Computed values

InGa$_{5}$P$_{3}$As$_{3}$ (P3m1)
functional: MACE-MPA-0 (machine-learned potential)
volume of the conventional unit cell: 278.1 Å³
number of atoms in the cell: 12

Ni$_{3}$AuSe (Pm-3m)
functional: r2SCAN meta-GGA
unit cell volume: 78.79 Å³
number of formula units Z: 1
volume per atom: 15.76 Å³

SrMgNi$_{4}$Sn$_{2}$ (R-3m)
functional: SevenNet-l3i5 (machine-learned potential)
unit cell volume (hexagonal axes): 431.2 Å³
number of atoms in the cell: 24
volume per atom: 17.97 Å³

rock-salt potassium chloride
functional: GGA-PBEsol
cell volume (Z = 4): 240.3 Å³